r2SCAN gives CeBiSe2F2 (space group R-3m) an electron density-of-states effective mass of 0.82 m0, a CB effective density of states at 300 K of 1.9e+19 cm^-3, an energy of the next same-spin conduction band above the lowest conduction band of 0.12 eV, an energy offset to the CBM of the other spin channel of 0.00 eV, an effective hole mass for density of states calculations of 28 m0 and an effective density of states for holes at T = 300 K of 3.6e+21 cm^-3.

r2SCAN predicts that ZnCdO2 (space group Cm) has an electron density-of-states effective mass of 0.12 m0, a CB effective density of states at 300 K of 1.1e+18 cm^-3, a spacing of the two lowest CBs of 4.79 eV, a hole eff. mass of 1.5 m0, an effective hole mass for density of states calculations of 3.9 m0 and an effective density of states for holes at T = 300 K of 2e+20 cm^-3.